Crystal  Space group  Theory  Pb-site V_zz [×10²¹ V/m²]  η_Q(Pb)
orthorhombic Yb2PbS4  Pnma  r2SCAN+rVV10  -30.1  0.06